Simulation summary

| compound | symmetry | case | theory | remark | result |
|---|---|---|---|---|---|
| orthorhombic Eu(TeO₃)Cl | #62 | - | r²SCAN | - | nearest-neighbour Te–O distance 1.85 Å; nearest-neighbour Eu–O distance 2.23 Å; nearest-neighbour Eu–Cl distance 2.81 Å |
| orthorhombic Ba₂PtAu | #38 | in the unit cell of Ca₂PtAu | r²SCAN | - | N(E) within ~0.2 eV of E_F 0.484 states/eV per atom; Fermi velocity averaged over the Fermi surface 6.011 10⁵ m/s |
| monoclinic Tb₅C₂Br₉ | #14 | - | r2SCAN+rVV10 | 4f levels left out | hull distance 0.0 meV per atom; crystallographic density D_x 5.65 g/cm3 |
| tetragonal Li₂PtCl₄ | #123 | - | HSE06 | - | computed E_g^dir 2.72 eV; computed E_gap with SO coupling 2.32 eV; computed lowest direct bandgap including spin-orbit interaction 2.65 eV |
| Au(110)/1L SnSe contact | - | - | r2SCAN+rVV10 | - | unrelaxed work of adhesion 1.080 J m⁻²; height of the monolayer above the substrate surface 2.542 Å; WF of the contact 4.972 eV; sheet-induced vacuum level shift -0.780 eV |
| tetragonal Cu₂MgSnTe₄ | #121 | Zn dopant on a Cu site, optimal growth conditions for forming the defect | r2SCAN+rVV10 with HSE06 band edges | - | defect formation energy E^f for a mid-gap Fermi level 0.39 eV |
| KAlF₄(001) [P4/mbm] covered by NiGe(001) [Pnma] | - | - | r2SCAN+rVV10 with HSE06 band edges | this method failed a lab check: a barrier's change between two metals on one substrate | Schottky barrier height for electrons 5.53 eV; Schottky barrier height for holes 4.17 eV |
| monoclinic AuInZrTe₃ | #11 | - | r2SCAN+rVV10 | - | occupied Zr 4d band center relative to the valence band maximum -3.18 eV; electron occupation of the 5s subshell per tellurium atom 1.8; occupied Te 5s band center relative to the valence band maximum -11.87 eV; electron occupation of the 5p subshell per tellurium atom 4.4; occupied Te 5p band center relative to the valence band maximum -3.33 eV |
| PdNiIn2Bi | P3m1 | - | PET-OMat-S (machine-learned potential) | - | elastic modulus C44 21.41 GPa; Poisson's ratio (Voigt–Reuss–Hill average) 0.384; speed of sound (longitudinal, polycrystalline) 3.213 km/s; speed of sound (shear waves, polycrystal) 1.394 km/s; elastic Debye temperature θ_D 169.2 K |
| Y2Cr2Si2C | C2/m | (001) surface, ending in Si over Y | r²SCAN | - | surface relaxation Δz of the outer Si atoms (relative to the slab center, outward positive) -0.02 Å |
| monoclinic Ca₂TaN₃ | #12 | - | PBEsol | - | volume 12.6 Å³/atom |
| rhombohedral CaPt₅As | #148 | - | r²SCAN | - | electron occupation of the 5d subshell per platinum atom 9.0; band center ε_5d − E_F of occupied Pt states -3.26 eV; electron occupation of the 4s subshell per arsenic atom 1.7; band center ε_4s − E_F of occupied As states -12.07 eV; electron occupation of the 4p subshell per arsenic atom 3.4; band center ε_4p − E_F of occupied As states -5.10 eV |
| monoclinic CuCr₂(P₂O₇)₂ | #14 | - | r2SCAN+U shifted to the HSE06 gap | - | long-wavelength refractive index 1.67; ε_∞ 2.80; RI at 589 nm 1.69; long-wavelength birefringence 0.028; optical birefringence at 589 nm 0.034; Abbe number 41 |
| monoclinic AgCuCrF₆ | #15 | - | r2SCAN+U and HSE06 | - | ε_∞ 2.44; vibrational part of the static dielectric constant 3.37; refractive index 1.56; Δn 0.074; normal-incidence reflectance below the band gap 0.048; electronic part of the polarisability (α_el) 9.52 Å³ per formula unit |
| monoclinic TiW₂N₃ | #8 | - | AM05 | doubtful: it includes the strain energy of another functional's geometry | formation energy per atom -0.88 eV atom⁻¹ |
| Ca2InRuO6 | P21/c | - | r2SCAN shifted to the HSE06 gap | - | long-wavelength refractive index 2.28; ε_∞ 5.20; RI at 589 nm 2.43; long-wavelength birefringence 0.049; optical birefringence at 589 nm 0.080; E_onset (direct absorption, α = 1/μm) 2.79 eV |
| orthorhombic CuBSeS | #24 | - | r²SCAN | - | ε_∞ 8.35; vibrational part of the static dielectric constant 1.21; refractive index 2.89; Δn 0.070; normal-incidence reflectance below the band gap 0.236; electronic part of the polarisability (α_el) 10.5 Å³ per formula unit |
| Ta2Nb5V5 | P2/m | 1 + 1 superlattice | AM05 | - | N(E) within ~0.4 eV of E_F 1.502 states/eV per atom |
| rhombohedral ordered Cs₀.₅K₀.₅Cl | #166 | - | r²SCAN | - | r2SCAN E_g w/o SOC 5.64 eV |
| La2Pt8As | Amm2 | - | r²SCAN | - | electron occupation of the 4s subshell per arsenic atom 1.5; band center ε_4s − E_F of occupied As states -12.69 eV; electron occupation of the 4p subshell per arsenic atom 3.5; band center ε_4p − E_F of occupied As states -5.23 eV |
| orthorhombic Y₁₁Pd₄Zn₉ | #65 | - | r²SCAN | - | mean Bader charge on yttrium atoms 1.53 e; mean Bader charge on palladium atoms -1.60 e; mean Bader charge on zinc atoms -1.16 e |
| Ruddlesden-Popper Ca₄Mn₃O₁₀ | - | - | r2SCAN+U | - | elastic constant C44 102 GPa; elastic constant C55 100 GPa; elastic constant C66 115 GPa |
| Zn8TeSe7 | F-43m | interstitial H, in the growth that favours it most | r2SCAN with HSE06 band edges | - | formation energy in the +1 charge state with the Fermi level at the valence band maximum 0.91 eV; formation energy in the 0 charge state with the Fermi level at the valence band maximum 2.77 eV; formation energy in the -1 charge state with the Fermi level at the valence band maximum 3.60 eV |
| rhombohedral NiPdO₃ | #148 | - | r2SCAN+U | - | bulk modulus 200 GPa |